First-principles data

PBEsol+D3(BJ)+SOC predicts that InAlPSb in Pmm2 (remark: doubtful: the gap is so narrow that the bands may be crossed or inverted) has a calculated band gap of 0.14 eV. HSE06 hybrid DFT predicts that K2PaOsO6 in Fm-3m has a calculated direct gap Eg^dir of 2.18 eV. r2SCAN+rVV10 gives C14H8Cl2N4O2 in C2/m an average electron effective mass of 2.80 m_0. r2SCAN+SOC predicts that TlVCl3 in P6_3/mmc has a vanadium orbital moment m_orb for S ∥ c of -0.025 μB and a V orbital magnetic moment (spin quantization axis along b) of -0.023 μB.